Simulation summary

Compound, Symmetry, Method, Remark, Mixing energy relative to GeO and SnO in the Pca21 structure [meV atom⁻¹]
SnGeO2, No. 7, MACE-MPA-0 (machine-learned potential), doubtful: it includes the strain energy of another functional's geometry, -11.39